Zr$_{2}$TaRh [P4/mmm] | PET-OMat-S (machine-learned potential) | bulk modulus B$_{0}$ 145 GPa